{"compound": "Ca₂Pt₃In", "space_group": "R-3m", "system": "spin-orbit: if heavy", "method": "Eliashberg theory (on r2SCAN's linear response, with PBEsol's spin-orbit correction)", "thermodynamic critical field μ₀H_c(T = 0 K) [mT]": 0}